First-principles data

Mg1 O4 Te1 (space group P2/c) by QSGW with the vertex => vertex-corrected QSGW band gap 5.43 eV, minimum vertical gap E$_{g}$,dir at the vertex-corrected QSGW level 5.53 eV
rhombohedral Sb2Te3 (space group R-3m) by QSGW with the vertex => vertex-corrected QSGW band gap 0.52 eV, minimum vertical gap E$_{g}$,dir at the vertex-corrected QSGW level 0.52 eV; vs measured: band gap 0.3 eV (tetradymite, 298 K)